Computed values

r2SCAN meta-GGA predicts that Sn₄Cr in Im3̄m, #229 has a lowest q = 0 optical phonon frequency ν_opt (minus sign if imaginary) of 17.78 cm^-1.
GGA-PBEsol predicts that RuAl5 in P-3m1 has a lowest q = 0 optical phonon frequency ν_opt (minus sign if imaginary) of 74.96 cm^-1.